| Crystal | Symmetry | Theory | Longitudinal acoustic velocity (polycrystalline average) [km/s] | Isotropic aggregate V$_{S}$ [km/s] | θ$_{D}$ from elastic constants [K] |
|---|---|---|---|---|---|
| tetragonal HgPt$_{2}$Fe | P4/mmm | GGA-PBEsol | 3.902 | 1.781 | 240.6 |
| hexagonal Mg$_{6}$SeS$_{5}$ | P-62m | GGA-PBEsol | 6.691 | 3.835 | 484.4 |
| NbAuAl | I4mm | GGA-PBEsol | 4.857 | 2.423 | 319.2 |
| orthorhombic Fe$_{2}$Ti$_{4}$As$_{3}$ | Amm2 | GGA-PBEsol | 6.179 | 3.258 | 450.5 |
| orthorhombic ordered In$_{0.2}$Ga$_{0.2}$Al$_{0.6}$Sb | Imm2 | GGA-PBEsol | 4.257 | 2.383 | 253.9 |